Calculated properties

monoclinic ordered Hg$_{0.5}$Cd$_{0.5}$O in No. 12, Mn-for-Cd substitution, at the chemical potentials of the host's decomposition phases
functional: r²SCAN with HSE06 band edges
remark: further charges may be stable; The perfect crystal gains by a distortion that a defect or a carrier set off in another calculation, so it is probably unstable at 0 K, and these numbers are for the undistorted form
defect formation energy ΔH$_D$,q (q = +2, E$_F$ = E$_V$): -1.73 eV

trigonal Ca$_3$Mg$_2$Cu$_2$P$_4$ in No. 164, at a temperature of 300 K
functional: DFT (r2SCAN)
lattice thermal conductivity (k$_L$): 5.4 W/(m·K)
κ$_L$ (isotopically pure): 5.5 W/(m·K)
lattice thermal conductivity at a crystallite size of 100 nm: 3.9 W/(m·K)
thermal diffusivity due to phonons: 2.8 mm²/s
heat capacity at constant volume (C$_v$): 1.91 MJ/(m³ K)
mode-heat-capacity-weighted average anharmonic linewidth as a percentage of frequency: 1.3